Calculated properties

S₄N₄ (tetrasulfur tetranitride) [I4̄2m, tetragonal] by r²SCAN => shear modulus 3 GPa, modulus of elasticity in tension 6 GPa